When a (011)-oriented surface of Na2ZrGe2O7 (space group P-1, No. 2) (O-terminated, with Zr beneath) is calculated with r2SCAN, the surface energy is 1.53 J/m².